First-principles data

DFT-r2SCAN gives magnesium orthostannate (Mg2SnO4) in P4122, No. 91 a V_zz(Sn) of -4.43 ×10²¹ V/m² and an electric field gradient asymmetry η at the tin nucleus of 0.96.
r2SCAN+SOC predicts that KSeH in R3m, No. 160 has a spin splitting ΔE_VB of 0.00 meV, an energy separation of the spin-split conduction bands of 0.00 meV and a spin-splitting parameter α of the conduction band of 0.13 eV Å.
r2SCAN+rVV10 gives Ba2YSe3 in C2/m, No. 12 a ⟨ε_2^inter⟩ (800–2500 nm) of 1.4.
DFT-PBEsol gives Ti substituting for V (site 2 of 4) in CaV4O10 in Pm (1 in 8) (remark: doubtful: the cell isn't fully relaxed) a substitution energy E_sub of -1.43 eV.
DFT-r2SCAN predicts that SrZnO2 in P3121 (remark: signs depend on the cell's orientation) has a piezoelectric matrix element e11 (stress-charge form) of 1.14 C/m² and a piezoelectric matrix element e14 (stress-charge form) of 0.19 C/m².
Boltzmann equation in PET-MAD, on a structure that the potential relaxed and DFT didn't predicts that HfZrNi2InBi in I-4, No. 82 (temperature: 300) has an average phonon thermal conductivity at 300 K from Boltzmann transport with an ML potential of 6.71 W/(m K), a mean phonon thermal conductivity κ_ph at 300 K for isotopically pure material (Boltzmann transport, machine-learned force field) of 6.76 W/(m K), a phonon ⟨Γ/ω⟩ at 300 K (MLIP, BTE) of 0.90 %, a 4-phonon scattering normalised by total scattering for heat-transporting modes at 300 K (phonon Boltzmann equation, MLFF) of 4.0 % and a phonon MFP at 50% of cumulative κ_L at 300 K from the Boltzmann transport equation with an MLIP of 38.8 nm.
vdW-DF2 gives P substituting for As (site 1 of 3) in CuGe3As4 in Pmn21 (1 in 16) (remark: doubtful: it includes the strain energy of another functional's geometry) a substitution energy E_sub of -0.07 eV.
DFT-r2SCAN predicts that LaSc4In5 in P4/mmm has a DOS at the Fermi level of 0.55 per eV per atom.
r2SCAN+rVV10 gives a (10-2) slab of scandium(III) telluride (Sc2Te3) in P21/m, No. 11 (Te termination above ScTe) an out-of-plane displacement of outer tellurium atoms (positive away from the slab centre) of 0.02 Å.
DFT-r2SCAN predicts that Cd2Sn2As2BiSb in C2 has a D_calc of 6.079 g cm⁻³, a nearest-neighbor distance averaged over all atoms of 2.712 Å, an a-axis lattice constant of 14.21 Å, a unit cell dimension b of 6.302 Å, a c lattice constant of 6.456 Å and an angle β between the conventional lattice vectors a and c of 117.0 °.
r2SCAN with HSE06 band edges predicts that a substitutional Cl impurity at the O site in bixbyite lanthanum oxide (in the growth that favours it most) (remark: further charges may be stable) has a formation energy (E_F = E_g/2) of -0.14 eV.
DFT-r2SCAN predicts that Pt3Zn5 in Cmmm has an elastic stiffness constant C44 of 41.5 GPa, an elastic stiffness constant C55 of 87.6 GPa and an elastic stiffness constant C66 of 74.1 GPa.
G0W0 with spin-orbit coupling predicts that Sc2GeS4 in Ima2, No. 46 has a calculated band gap of 2.11 eV.
r2SCAN+rVV10 predicts that C18H42O2OsP2 in P-1, No. 2 has a 3p orbital population per P atom (occupied states) of 2.7, an occupied P 3p band centre relative to the VBM of -3.99 eV, a 2p orbital population per O atom (occupied states) of 4.7 and an occupied O 2p band centre relative to the VBM of -3.16 eV.
DFT-r2SCAN gives La2MgNbO6 in R-3, No. 148 a mean atomic volume of 12.8 A^3/atom.
DFT-r2SCAN predicts that Ca2N2S in C2/c has a mean force-constant self-term for Ca of 96 N/m, a mean force-constant self-term for N of 351 N/m and a mean force-constant self-term for S of 100 N/m.